DFT results

| Formula | Space group | Case | Method | Remark | Result |
|---|---|---|---|---|---|
| SiO2 | Cc | B on Si's site, site 4a at 0 0.13 0, in the growth that favours it most | r2SCAN with HSE06 band edges | further charges may be stable | formation energy at the VBM for charge state 0 1.53 eV; formation energy at the VBM for charge state -1 4.68 eV |
| Fe3CoNi8 | Cmmm | +1.5% biaxial strain in the (001) plane | PBEsol | - | longest Fe bond length in the first coordination shell 2.500 Å; ε⊥ (normal to the (001) plane) -1.666 % |